NiS2O7 [C2]; r2SCAN+U; calculated minimum vertical gap between the valence and conduction bands: 4.39 eV
K2MgH4 [I4/mmm]; r2SCAN; calculated minimum vertical gap between the valence and conduction bands: 4.39 eV
Cs$_{2}$AgF$_{6}$ [I4/mmm]; r2SCAN+rVV10; calculated minimum vertical gap between the valence and conduction bands: 0.64 eV
Na2S [P63mc]; r2SCAN+rVV10; calculated minimum vertical gap between the valence and conduction bands: 2.91 eV
Sc$_{3}$AlO$_{6}$ [R3]; PBE; calculated minimum vertical gap between the valence and conduction bands: 4.44 eV
KCaBi [Pnma]; HSE06; calculated minimum vertical gap between the valence and conduction bands: 1.43 eV
TaReTe$_{4}$ [Pc]; HSE06; calculated minimum vertical gap between the valence and conduction bands: 1.18 eV
kesterite CZTS; HSE06; calculated minimum vertical gap between the valence and conduction bands: 1.34 eV